{"formula": "Ba4Y2Cu5PdO14", "sg": "Fmmm", "xc": "DFT-r2SCAN", "energy above hull [meV/atom]": 20, "cohesive energy [eV/atom]": 5.11, "states at Fermi level [per eV per atom]": 0.25, "unenhanced Sommerfeld coefficient [mJ/(mol K²)]": 15.3, "density [g/cm³]": 6.56}
{"formula": "MnPd3Ga2", "sg": "P4/mmm", "xc": "DFT-r2SCAN", "energy above hull [meV/atom]": 58, "cohesive energy [eV/atom]": 4.10, "states at Fermi level [per eV per atom]": 0.38, "unenhanced Sommerfeld coefficient [mJ/(mol K²)]": 5.40, "density [g/cm³]": 9.70}